BaPaHfSiN3 (Cmcm) / r2SCAN+rVV10 / formation enthalpy -1.52 eV per atom
InRh7 (Fm-3m) / TM / formation enthalpy -0.10 eV per atom
Al6C3N2 (R-3m) / HSE06 / formation enthalpy -0.58 eV per atom
CrMo3V4 (P4/mmm) / r2SCAN / formation enthalpy -0.07 eV per atom
CeHf3O8 (P-1) / HSE06 / formation enthalpy -3.54 eV per atom
Pu2ON (R-3m) / r2SCAN / formation enthalpy -2.27 eV per atom
CrNbRuV (P4mm) / r2SCAN / formation enthalpy -0.17 eV per atom
Ca3AgP (Pnma) / r2SCAN+rVV10 / formation enthalpy -0.73 eV per atom
La4FeSb2Se10 (Pbcm) / PBEsol / formation enthalpy -1.29 eV per atom
NbO20P4V3 (Pm) / r2SCAN+U / formation enthalpy -2.48 eV per atom
RaTe3 (P-421m) / PBEsol / formation enthalpy -0.87 eV per atom
CoxIr1−xAl (x = 0.5) (Pm-3m), random alloy / r2SCAN / formation enthalpy -0.79 eV per atom
orthorhombic perovskite AlO3Sc / revTPSS / formation enthalpy -3.36 eV per atom
GeMn3N (I4/mcm) / r2SCAN / formation enthalpy -0.39 eV per atom
BiOS2Sc (Ima2) / SevenNet-0 (machine-learned potential) / formation enthalpy -1.49 eV per atom
O4TaV (C2/m) / r2SCAN+U / formation enthalpy -2.94 eV per atom
Ag3In(IO3)6 (P-1) / r2SCAN / formation enthalpy -0.45 eV per atom
GePtSiZr2 (I4/m) / PET-OMat-S (machine-learned potential) / formation enthalpy -0.93 eV per atom
Ag2EuGeSi (I4mm) / MS-PBEl / formation enthalpy -0.39 eV per atom
FNSr (C2/m) / r2SCAN / formation enthalpy -2.42 eV per atom
Hf2MoN6Zr3 (P-62m) / SCAN / formation enthalpy -1.69 eV per atom
Ca3Pd9B2As (P-3m1) / r2SCAN / formation enthalpy -0.64 eV per atom
TaCo2B2 (I4/mmm) / r2SCAN / formation enthalpy -0.50 eV per atom
Sr2CaLaTe4 (P2/m) / r2SCAN+rVV10 / formation enthalpy -1.93 eV per atom